First-principles data

K4CuP2 (space group R-3m); PET-OMat-S (machine-learned potential); unit cell volume (hexagonal axes, Z = 3): 714.3 Å³
KTl2InF4 (space group Pm); DFT (PBEsol); unit cell volume: 163.8 Å³; number of atoms in the cell: 8; volume per atom: 20.47 Å³
Zn2InGaO5 (space group P63/mmc); DFT (PBEsol); unit cell volume (Z = 2): 212.1 Å³
Ti<sub>4</sub>CrFe<sub>2</sub>Ni (space group R3m); PET-OMat-S (machine-learned potential); unit cell volume (hexagonal axes, Z = 3): 316.8 Å³; volume per atom: 13.20 Å³
Nb2Sn3S10 (space group C2/m); PET-OMat-S+D3(BJ) (machine-learned potential); unit cell volume (30 atoms): 651.4 Å³; volume per atom: 21.71 Å³
Cd<sub>4</sub>SeS<sub>2</sub>Te (space group Cm); HISS; unit cell volume: 451.0 Å³; number of formula units Z: 2
NaRuSiO<sub>5</sub> (space group C2/c); r2SCAN meta-GGA; unit cell volume (32 atoms): 362.9 Å³
Ta<sub>4</sub>SbC<sub>2</sub>As (space group P-6m2); HSE06 hybrid DFT; unit cell volume: 118.6 Å³; number of atoms in the cell: 8